DFT results

Formula, Space group, Theory, r2SCAN band gap without spin-orbit coupling [eV]
Ca3B2N4, C2/m, r2SCAN meta-GGA, 3.10
aragonite (calcium carbonate), -, r2SCAN meta-GGA, 4.90